Computed values

orthorhombic Be4KAsSe3 (Amm2); rev-vdW-DF2; total magnetic moment: 0.00 μB per formula unit
orthorhombic AlIn2N3 (Cmc2_1); r²SCAN+rVV10; magnetic moment: 0.00 μB/formula unit
monoclinic U2O4BrCl3 (C2/m); r²SCAN+U; total magnetic moment: 0.00 μB/formula unit
SrMg2MoN4 (I-42m); DFT-r2SCAN; total magnetic moment: 0.00 μB per formula unit
LaCrZnAl3 (Pmma); DFT-PBE (remark: another spin order may be lower); net moment: 2.3 μB/formula unit
monoclinic Y3NdS6 (P2_1/m); DFT-PBEsol (remark: other calculations of this phase find no net moment); magnetic moment per formula unit: 3.0 μB
tetragonal Ta4HfBa3O15 (P4/mbm); r²SCAN+rVV10; total spin moment per formula unit: 0.00 μB
tetragonal FeCuCa2N2 (P4_2/mcm); DFT-HSE06; magnetic moment: 3.0 μB per formula unit
Sr3LaGa2Ir2As2O6 (P4mm); DFT-r2SCAN; total magnetic moment per formula unit: 0.00 μB
trigonal Co2MgCaSi2 (P-3m1); DFT-PBEsol (remark: another spin order may be lower); total spin moment: 0.52 μB per formula unit
tetragonal TaRuPb2O6 (P4/mmm); HSEsol (remark: another spin order may be lower); magnetic moment: 1.00 μB/formula unit
VAu2 (Cmcm); DFT-PBE (remark: in its own antiferromagnetic order); net magnetic moment: 0.00 μB per formula unit
cubic BiPd4La (F-43m); DFT-r2SCAN; magnetic moment: 0.47 μB/formula unit
gamma-CuI; r²SCAN+rVV10; magnetic moment: 0.00 μB per formula unit
delta-AlO2H (Pmn2_1); optB86b-vdW; total spin moment per formula unit: 0.00 μB
orthorhombic AlGa3O6 (Pna2_1); DFT-r2SCAN; M_tot per f.u.: 0.00 Bohr magnetons
monoclinic Cs2GeSe3 (C2/m); r²SCAN+rVV10; net moment per formula unit: 0.00 μB
tetragonal VTaCu6Se8 (P-4m2); DFT-r2SCAN; net moment: 0.00 μB/formula unit
triclinic GaEr7Na24Br48 (P-1); r²SCAN+rVV10 (remark: 4f moments left out); total magnetic moment per formula unit: 0.00 μB
orthorhombic FeCaSrBaO5 (Imm2); PBEsol+SOC (remark: doubtful; another spin order may be lower); magnetic moment: 2.74 μB per formula unit
orthorhombic VNi3Te2Se2 (Cmm2); DFT-r2SCAN; magnetic moment per formula unit: 2.63 μB
trigonal CsB2C4N (P3); r²SCAN+rVV10; magnetic moment per formula unit: 0.00 μB
rhombohedral CsGeSbCl6 (R3); r²SCAN+rVV10; magnetic moment: 0.00 μB per formula unit
orthorhombic SnMgPr (Pnma); DFT-r2SCAN (remark: 4f moments left out); magnetic moment per formula unit: 0.69 μB
KPt4Ga8 (I4/m); DFT-PBE; total magnetic moment: 0.00 μB per formula unit
rhombohedral Al2MgCl6 (R-3); DFT-r2SCAN; total spin moment: 0.00 μB/formula unit
orthorhombic NiMn3Lu2Si4 (C222); DFT-PBEsol (remark: another spin order may be lower); total spin moment per formula unit: 4.36 μB
orthorhombic N8O16BiSb7F48 (Immm); optB86b-vdW; magnetic moment: 0.00 μB per formula unit
tetragonal IrMnCaGe2 (I-4m2); DFT-r2SCAN; magnetic moment: 0.00 μB/formula unit
triclinic C10H10FeN4O10 (P-1); DFT-r2SCAN; net magnetic moment: 4.00 μB per formula unit
monoclinic SnSe2 (P2_1/c); r²SCAN+rVV10; M_tot per f.u.: 0.00 Bohr magnetons
monoclinic Fe6La3Si2Ge (C2/m); optB88-vdW (remark: another spin order may be lower); M_tot per f.u.: 7.95 Bohr magnetons